Computed values

crystal	space group	functional	result
Y3ScS6	Pnnm	r2SCAN	Sc–S nearest-neighbor distance 2.47 Å; Y–S nearest-neighbor distance 2.71 Å
LaBiSe3	Pnma	r²SCAN+rVV10	Bi–Se nearest-neighbor distance 2.89 Å; La–Se nearest-neighbor distance 3.02 Å
NaPd4As3	Imm2	r2SCAN	Pd–As nearest-neighbor distance 2.44 Å; Na–Pd nearest-neighbor distance 3.05 Å
PuLiNa$_{2}$Br$_{6}$	R3	r²SCAN+U	Li–Br nearest-neighbor distance 2.73 Å; Pu–Br nearest-neighbor distance 2.87 Å; Na–Br nearest-neighbor distance 2.90 Å
Cu11Mn13O32	C2/m	r²SCAN+U	Mn–O nearest-neighbor distance 1.89 Å; Cu–O nearest-neighbor distance 1.98 Å
TaHf$_{3}$Sc$_{3}$N$_{8}$	R$\bar{3}$m	r2SCAN	Ta–N nearest-neighbor distance 2.11 Å; Hf–N nearest-neighbor distance 2.22 Å; Sc–N nearest-neighbor distance 2.25 Å
CaAg2InS4	I-42m	r2SCAN	In–S nearest-neighbor distance 2.49 Å; Ag–S nearest-neighbor distance 2.53 Å; Ca–S nearest-neighbor distance 2.87 Å
HfGeBr6	C2/m	r²SCAN+rVV10	Hf–Br nearest-neighbor distance 2.59 Å; Ge–Br nearest-neighbor distance 2.76 Å
LaCm$_{3}$O$_{4}$Br$_{4}$	Amm2	r²SCAN+rVV10	closest curium–oxygen separation 2.30 Å; La–O nearest-neighbor distance 2.36 Å; closest curium–bromine separation 3.19 Å
PdSe$_{4}$S$_{2}$Br$_{2}$	P$\bar{1}$	r²SCAN+rVV10	Se–S nearest-neighbor distance 2.20 Å; Pd–Se nearest-neighbor distance 2.41 Å; Pd–Br nearest-neighbor distance 2.46 Å
CeCaI$_{6}$	C2/c	r²SCAN+rVV10	Ce–I nearest-neighbor distance 3.02 Å; Ca–I nearest-neighbor distance 3.10 Å
HfTa2Al2	P4/mbm	r2SCAN	minimum Al–Al interatomic distance 2.50 Å; Ta–Al nearest-neighbor distance 2.68 Å; Hf–Al nearest-neighbor distance 2.84 Å
V4Mo3	R-3m	r2SCAN	V–Mo nearest-neighbor distance 2.61 Å
PbPd$_{6}$Th	P4/mmm	r2SCAN	Pd–Pb nearest-neighbor distance 2.91 Å; minimum Pd–Pd interatomic distance 2.91 Å; Th–Pd nearest-neighbor distance 2.92 Å
Au$_{5}$Pd$_{4}$	Immm	r2SCAN	Pd–Au nearest-neighbor distance 2.79 Å; minimum Au–Au interatomic distance 2.84 Å
Cs4VCl6	P4/mnc	r²SCAN+U+rVV10	V–Cl nearest-neighbor distance 2.51 Å; Cs–Cl nearest-neighbor distance 3.39 Å